First-principles data

According to r²SCAN, intermetallic Sc2Au4ZnIn (space group R-3m) has an EFG V_zz (Sc) of 0.39 ×10²¹ V/m², a Sc quadrupolar asymmetry parameter η_Q of 0.00, a magnitude of C_Q(Sc) of 2.07 MHz, a max. NQR freq. (Sc) of 0.444 MHz, an EFG V_zz (Zn) of -1.33 ×10²¹ V/m² and a Zn quadrupolar asymmetry parameter η_Q of 0.00.
At the HISS+SOC level, Zr4S2Se5Te (space group P3m1) (same cell size and shape as Sn4S2Se5Te) shows an electronic density of states near the Fermi level (within about 0.4 eV) of 0.148 states/eV per atom.
At the rVV10 level, Va_Sn^× (next to 1 C) in Sn3Si3CGe5 (space group Cm) (36 atoms per supercell, pure elements as reference) (remark: doubtful: it includes the strain energy of another functional's geometry) shows a ΔE_f of 1.29 eV.
According to r²SCAN+rVV10, C14H14CdO8 (space group P-1) has an elastic modulus c45 of -1.0 GPa, an elastic modulus c46 of -0.3 GPa and an elastic modulus c56 of -7.6 GPa.
According to GGA-PBEsol, intermetallic Ca2PtAu (space group Amm2) has an electronic density of states near the Fermi level (within about 0.2 eV) of 0.358 states/eV per atom, a mean Fermi speed of 6.191 10⁵ m/s, an intraband plasma frequency ω_p (isotropic average) of 4.499 eV and an orientation-averaged ρλ product of 18.15 10⁻¹⁶ Ω m².
According to HSE, Va_O in a-Si2N2O (average over sites) (remark: this method failed its lab check in oxides; a learned potential made the glass) has a (2+/1+) CTL below the CBM of 3.78 eV, a (1+/0) CTL above the VBM of 0.73 eV and a (1+/0) CTL below the CBM of 3.95 eV.
According to PBEsol+DMFT at 600 K with a fixed double counting, Ba3Pd7B2 (space group R-3m) has a magnetic-ion character at the poorer band edge in DMFT, set to 0 if gapless or if a wide band determines the gap of 0.00 %.
According to r²SCAN, ScAl2F9 (space group P-3m1) has an electronic contribution to the dielectric constant of 1.96, an ionic dielectric constant of 3.52, a refractive index of 1.40, a Δn of 0.005, a normal-incidence reflectivity from ε_∞ of 0.028 and an electronic polarisability of 9.06 Å³ per formula unit.
According to r²SCAN, intermetallic RuRh2Ga3 (space group P-3m1) has an absorptive part of the interband relative permittivity at 0.5 eV of 26, an absorptive part of the interband relative permittivity at 0.75 eV of 17, an absorptive part of the interband relative permittivity at 1 eV of 16, an absorptive part of the interband relative permittivity at 1.25 eV of 17, an absorptive part of the interband relative permittivity at 1.5 eV of 15 and an absorptive part of the interband relative permittivity at 2 eV of 16.
According to SOGGA, ordered Hf0.125Ti0.125Zr0.75 (space group Cmmm) (same cell size and shape as HfTiNb6) has an electronic density of states near the Fermi level (within about 0.2 eV) of 1.206 states/eV per atom.
At the r²SCAN level, Ga3N2As (space group P3m1) (+1% (10-10) biaxial strain) shows a lowest zone-centre optic mode frequency (negative when imaginary) of 47.87 cm⁻¹.
At the r²SCAN+rVV10 level, Pt(111) [Fm-3m] on Ni2B(110) [I4/mcm], lattice match 2 shows a work of separation of 4.21 J m-2, a shortest nearest-neighbor distance across the interface of 2.39 angstrom and a Φ(film) − Φ(substrate) of 1.12 eV.